{"compound": "triclinic Ga2SnSi3O11", "space_group": "P1", "method": "r²SCAN+rVV10", "volume of the conventional unit cell [Å³]": 227.8, "number of formula units Z": 1, "volume per atom [Å³]": 13.40}
{"compound": "monoclinic Pb2SnS2Te", "space_group": "C2", "method": "DFT (PBE)", "unit cell volume (Z = 2) [Å³]": 356.2}
{"compound": "tetragonal Fe", "space_group": "I4/mmm", "method": "MEAM (force field)", "unit cell volume [Å³]": 23.37, "number of atoms in the cell": 2}
{"compound": "rhombohedral CuScGaO4", "space_group": "R3m", "method": "r²SCAN+U", "volume of the unit cell (hexagonal axes) [Å³]": 234.6, "number of formula units Z": 3, "volume per atom [Å³]": 11.17}
{"compound": "orthorhombic Cs2LiTaO4", "space_group": "Pca2_1", "method": "PBE0", "unit cell volume [Å³]": 1265, "number of formula units Z": 8, "volume per atom [Å³]": 19.76}
{"compound": "InTi3Te6", "space_group": "P21/m", "method": "r²SCAN+rVV10", "conventional cell volume [Å³]": 543.8, "number of atoms in the cell": 20, "volume per atom [Å³]": 27.19}
{"compound": "rhombohedral Al4PAs2Sb", "space_group": "R3m", "method": "vdW-DF-cx", "volume of the unit cell (hexagonal axes) [Å³]": 584.4, "number of formula units Z": 3}
{"compound": "monoclinic Cu3AuSb8", "space_group": "C2/m", "method": "DFT (r2SCAN)", "unit-cell volume (Z = 2) [Å³]": 574.6, "volume per atom [Å³]": 23.94}
{"compound": "trigonal ZrTiNbN3", "space_group": "P3m1", "method": "vdW-DF3-opt1", "conventional cell volume (6 atoms) [Å³]": 63.89}
{"compound": "D022 MoNi3", "method": "SCAN+rVV10", "unit-cell volume (Z = 2) [Å³]": 91.03}
{"compound": "triclinic RbB3S5", "space_group": "P1", "method": "DFT (r2SCAN)", "volume of the unit cell (Z = 1) [Å³]": 198.8, "volume per atom [Å³]": 22.09}
{"compound": "monoclinic In4Al2As3Sb3", "space_group": "C2", "method": "DFT (PBEsol)", "unit cell volume [Å³]": 698.6, "number of atoms in the cell": 24}
{"compound": "PdCo2Pt5Ni2", "space_group": "P2/m", "method": "EAM (force field)", "unit-cell volume [Å³]": 132.3, "number of atoms in the cell": 10, "volume per atom [Å³]": 13.23}
{"compound": "trigonal InAlN2", "space_group": "P3m1", "method": "PET-MAD-S 1.6 (machine-learned potential)", "cell volume (4 atoms) [Å³]": 51.50}
{"compound": "monoclinic Hg2Sb4O5Br4", "space_group": "C2/c", "method": "DFT (r2SCAN)", "conventional cell volume (60 atoms) [Å³]": 1564}
{"compound": "tetragonal Sr3Sc2O7", "space_group": "I4/mmm", "method": "MACE-MPA-0 (machine-learned potential)", "unit cell volume [Å³]": 356.0, "number of formula units Z": 2}
{"compound": "orthorhombic Ba10Cu5O17", "space_group": "Immm", "method": "DFT (r2SCAN)", "volume of the unit cell (Z = 2) [Å³]": 1031}
{"compound": "hexagonal ZrPtGe", "space_group": "P6_3mc", "method": "DFT (r2SCAN)", "unit-cell volume (6 atoms) [Å³]": 107.9}
{"compound": "tetragonal CsRbBa2AsSb", "space_group": "P4mm", "method": "PET-OMat-S (machine-learned potential)", "unit-cell volume (6 atoms) [Å³]": 299.6, "volume per atom [Å³]": 49.94}
{"compound": "rhombohedral Ag2MgHgF6", "space_group": "R-3", "method": "SCAN+rVV10", "cell volume V (hexagonal axes) [Å³]": 397.0, "number of formula units Z": 3}
{"compound": "hexagonal BaHfAs2", "space_group": "P6_3/mmc", "method": "PET-OMat-S (machine-learned potential)", "unit-cell volume [Å³]": 214.5, "number of formula units Z": 2, "volume per atom [Å³]": 26.81}
{"compound": "cubic MgZrIrCo", "space_group": "P-43m", "method": "DFT (PBEsol)", "cell volume V [Å³]": 247.0, "number of formula units Z": 4}
{"compound": "CsTh2Se6", "space_group": "Immm", "method": "r²SCAN+rVV10", "cell volume (Z = 2) [Å³]": 551.2}
{"compound": "TaRuPtNi", "space_group": "Pmmm", "method": "DFT-LDA", "unit cell volume [Å³]": 54.58, "number of atoms in the cell": 4}